Crystal	Symmetry	Case	Method	Remark	Result
InHfSbO₆	P-31c	-	r²SCAN	-	maximum phonon wavenumber 697 cm^-1; frequency of the highest longitudinal optical (LO) mode at the Γ point 697 cm^-1; phonon band centre 368 cm^-1; Debye temperature from the first moment of the phonon density of states 705 K; widest phononic band gap 32 cm^-1; E_ZPE 68.4 meV atom⁻¹
intermetallic Sc₃Pd₄Al₄	Immm	-	r²SCAN	-	width of the hyperbolic region 0.00 eV; average interband contribution to Im(ε) in the 800–2500 nm range 41
6H-SiC (000-1) contacted by Ni₃Si	-	-	r²SCAN	-	interfacial energy σ 1.59 J/m²
B₂AsP	P-4m2	3/3 superlattice	HSE	-	cell volume per atom 12.5 Å3/atom
Hf7ZrO16	P1	F on O's site, site 1a at 0.19 0.55 0.4	r2SCAN with HSE06 band edges	-	(+1/0) CTL above the VBM 5.07 eV; (+1/0) CTL below the CBM 0.83 eV
Ru3RhAl4	P4/mmm	-	r²SCAN	-	4d orbital population per Ru atom (occupied states) 7.6; centroid of the occupied Ru 4d PDOS (EF = 0) -2.14 eV; 4d orbital population per Rh atom (occupied states) 8.5; centroid of the occupied Rh 4d PDOS (EF = 0) -2.86 eV; 3p orbital population per Al atom (occupied states) 2.0; centroid of the occupied Al 3p PDOS (EF = 0) -3.82 eV
amorphous 63.9SiO₂-33SrO-3.1Al₂O₃ (mol%)	-	-	r2SCAN+rVV10	a learned potential made the glass	ε∞ 2.51; static dielectric constant 7.32
hafnium titanium vanadium nitride HfTiV₂N₄	R3m	-	r2SCAN+SOC	doubtful: it includes the strain energy of another functional's geometry	heat of formation -1.49 eV atom⁻¹
lutetium titanium oxide Lu₂TiO₅	C2/c	-	r²SCAN	-	conduction-band density-of-states effective mass 7.4 m_e; conduction-band effective DOS at room temperature 5.1e+20 cm⁻³; energy offset of the second conduction band from the first 0.07 eV; effective hole mass 3.5 m_e; hole density-of-states effective mass 5.5 m_e; effective valence band density of states (300 K) 3.3e+20 cm⁻³
Ag₂CdSiTeS₃	Cm	-	r2SCAN shifted to the HSE06 gap	-	n∞ 2.53; electronic part of the relative permittivity (εel) 6.42; real refractive index (589 nm) 2.78; long-wavelength refractive-index anisotropy 0.121; optical birefringence at 589 nm 0.266; threshold energy for direct absorption of 1 per micrometer 2.03 eV
cerium cadmium manganese oxide CeCd₂MnO₆	P2₁/c	-	r2SCAN+U	-	effective mass of holes in the b direction 1.6 m_e; hole effective mass mh* normal to the (001) plane 2.7 m_e; mh* along a 3.6 m_e
hafnium cobalt carbide HfCoC₂	P4/nmm	-	r²SCAN	-	DOS within ~0.2 eV of EF 0.421 states/eV per atom
CsInSb₂As₂	C2	temperature: 300	Boltzmann equation in PET-MAD, on a structure that the potential relaxed and DFT didn't	-	average lattice thermal conductivity at room temperature from the Boltzmann transport equation with a machine-learned potential 0.91 W/mK; largest principal value of the lattice thermal conductivity tensor at room temperature (machine learning interatomic potential, phonon BTE) 1.53 W/mK; lattice contribution to the thermal conductivity at room temperature, minimized over direction (Boltzmann equation, ML interatomic potential) 0.32 W/mK; κph anisotropy ratio (max/min, 300 K, MLFF + BTE) 4.73; average lattice thermal conductivity without isotope scattering at room temperature from the Boltzmann transport equation with a machine-learned interatomic potential 0.91 W/mK; MLIP-BTE average phonon linewidth normalized by frequency at room temperature 2.02 %
1T-zirconium(IV) sulfide	-	nickel incorporated on the zirconium sublattice	HSE	further charges may be stable	(0/−1) CTL above the VBM 0.51 eV; (0/−1) CTL below the CBM 1.20 eV; (−1/−2) CTL above the VBM 0.65 eV; (−1/−2) CTL below the CBM 1.07 eV
magnesium silver aluminum selenide MgAgAlSe₃	Cm	-	GGA-PBEsol	-	cell volume per atom 24.8 Å3/atom
Ga4SiO8	C2/m	interstitial Si	DD-RSH-CAM	-	(0/−1) CTL above the VBM 6.06 eV; (0/−1) CTL below the CBM 0.26 eV
Ca3PdAg2	P4/mmm	-	r²SCAN	-	shear modulus of elasticity 21.2 GPa; Young's modulus 55.2 GPa; Poisson's ratio ν 0.30; density 5.14 g cm⁻³; K 46.0 GPa; universal anisotropy index (5G_V/GR + KV/KR − 6) 0.05
scandium rhodium silicide Sc₂RhSi	Amm2	-	r²SCAN	-	single-crystal elastic constant C44 31.8 GPa; single-crystal elastic constant C55 69.1 GPa; single-crystal elastic constant C66 80.4 GPa
FePd3	P63/mmc	-	r²SCAN	-	ρλ along the worst axis 17.3 ×10⁻¹⁶ Ω m²; transport spin polarization 67 %
MgZnSe2	R3m	-	GGA-PBEsol	-	me* 0.13 m_e
P63/mmc Be(0001) on Pnma LaYO3(110)	-	-	r2SCAN+rVV10	-	shortest film–substrate distance 1.62 angstrom; interface dipole (ID) 4.49 eV
silver magnesium zirconium fluoride Ag₂MgZr₂F₁₄	C2/m	-	r²SCAN	has imaginary modes	lowest phonon frequency ω_min (imaginary shown as negative) -22 cm^-1; maximum phonon wavenumber 657 cm^-1; frequency of the highest longitudinal optical (LO) mode at the Γ point 654 cm^-1
LiBa5GaN3F5	Pnma	-	r²SCAN	-	Bader volume averaged over Li sites 3.0 Å^3; Bader volume averaged over Ba sites 24.4 Å^3; Bader volume averaged over Ga sites 15.7 Å^3; Bader volume averaged over N sites 18.6 Å^3; Bader volume averaged over F sites 14.2 Å^3
barium gallium germanide Ba₅Ga₂Ge₇	C2/m	-	r²SCAN	-	N(EF) 0.31 per eV per atom